1. junction between Ba0.5Pb0.5HfO3 and Ba0.5Pb0.5SnO3, pseudomorphic on Ba0.5Pb0.5HfO3(001): a dielectric-dependent hybrid+SOC (remark: this method failed a lab check: barrier for electrons) conduction band offset ΔEc (positive if lower in Ba0.5Pb0.5HfO3) -2.137 eV